Ca₂ScNbO₆ [P4/mmm] by vdW-DF -> cell volume (Z = 1) 134.3 Å³
SrPtN [P4/mmm] by DFT (PBE) -> unit cell volume 58.17 Å³, number of formula units Z 1